Calculated properties

formula; symmetry; case; theory; remark; result
NdN(100) [Fm3̄m]/BaTiO₃(100) [Amm2] junction; -; -; r2SCAN+rVV10 with HSE06 band edges; 4f levels left out; "Ev(NdN) - Ev(BaTiO₃) 2.18 eV; Ec(NdN) - Ec(BaTiO₃) -0.84 eV"
MgTlBiCl₆; P312, trigonal; (112̄0) plane strained biaxially by -1.2%; r2SCAN+rVV10+SOC; -; "strain energy 0.453 meV atom⁻¹; avg. in-plane stress (+ = tension) -0.195 GPa"
Pd₅Ge; Cmme, orthorhombic; -; HSE; doubtful: it includes the strain energy of another functional's geometry; enthalpy of formation -0.38 eV/atom
CdY₂Cu₂; P4/mbm, tetragonal; -; HSE03; -; density of electronic states g(E) within roughly 0.2 eV on either side of the Fermi level 0.786 states/eV per atom
R-3m NaHoS2(10-14) on Fm-3m RbF(100); -; -; r2SCAN+rVV10; -; "ideal work of separation (W_sep) 0.734 J m-2; minimum interfacial distance 2.25 Å; interface dipole barrier 3.01 eV"
Al₃GeP₂; I4̄m2, tetragonal; -; r²SCAN; -; "ρ 2.77 g/cm^3; E_coh 3.98 eV/atom; total DOS at the Fermi energy 0.125 per eV per atom"
HgBeSe2; I-42d; -; AMSET without the carriers' screening of phonons (r2SCAN's bands fitted to HSE06's, with spin-orbit coupling); -; "fraction of electron scattering due to polar phonons in the pure crystal at 900 K 97 %; best-to-worst-axis S²σ ratio at 900 K from AMSET, at the electron concentration that maximizes the best-axis S²σ 1.6; maximum n-type power factor along the best axis at 900 K (AMSET) 3.8 μW/(cm K²); electrical conductivity at an electron concentration of 10¹⁹ cm⁻³ and 900 K (AMSET) 61 S/cm; μe (n = 10¹⁹ cm⁻³, 900 K, AMSET) 38 cm²/Vs"
BaZn₂Ga₂; I4/mmm, tetragonal; -; r²SCAN; -; "unscreened free-carrier plasma energy ħω_p 5.80 eV; lowest unscreened intraband plasma energy over electric-field directions 4.57 eV; first (lowest) plasmon energy 11.00 eV; plasmonic FOM (−Re ε/Im ε) at 633 nm 0.80; solar absorptance αs (opaque) 36 %; luminous transmittance of a 10 nm thick film 32 %"
CdAl₂Te₃Se; P1, triclinic; -; r2SCAN+rVV10 shifted to the HSE06 gap; -; "n∞ 2.62; high-frequency dielectric constant ε∞ 6.85; n at 589 nm 2.85; long-wavelength birefringence 0.034; optical birefringence at 589 nm 0.057; optical absorption edge at 1 μm⁻¹ (direct transitions only) 2.66 eV"
cesium hexabromoniobate(V); C2/c, monoclinic; -; r2SCAN+rVV10; -; "me* (DOS) 5.1 mₑ; CB effective density of states at 300 K 2.9e+20 per cm³; spacing of the two lowest CBs 0.00 eV; hole effective mass mp* 3.4 mₑ; density of states effective mass of holes 8.6 mₑ; Nv at 300 K 6.3e+20 per cm³"
TmCuAs₂; P4/nmm, tetragonal; -; r²SCAN; -; enthalpy of formation -0.91 eV/atom
Gd₃Si₅/Si(100) Schottky junction, with interfacial Y; -; -; r2SCAN with HSE06 band edges; "this method failed its lab check; 4f levels left out"; "electron injection barrier 0.29 eV; hole injection barrier 0.83 eV"
gamma-indium(III) selenide; P6₁, hexagonal; (101̄0) surface, terminated by Se over In₂Se₃; r2SCAN+rVV10; -; "occupied surface-state energy relative to the VBM 0.21 eV; direction-averaged surface stress (tensile positive) 0.5 N/m"
Co₅Ir; P6̄2m, hexagonal; -; r²SCAN; -; calculated Eg^SOC 0.00 eV
PdNi₂AgSn₂; Cmmm, orthorhombic; (100) plane strained biaxially by +0.8%; r²SCAN; -; volume 17.9 Å³/atom
NbCr₆Sn₅Ge; P6̄m2, hexagonal; -; DFT-LDA; -; density of electronic states g(E) within roughly 0.4 eV on either side of the Fermi level 1.218 states/eV per atom